Calculated properties

According to r²SCAN, Ca2Pt3Zn (space group R-3m) has a unit cell volume (hexagonal axes) of 330.5 Å³ and a number of atoms in the cell of 18.